r²SCAN+U predicts that a random solid solution of Mg0.125Ni0.875TiO3 (space group R-3, #148) has an interaction parameter of -0.025 eV per shared site, a density of 4.92 g/cm³ and a volume above Vegard's law of 0.0 %.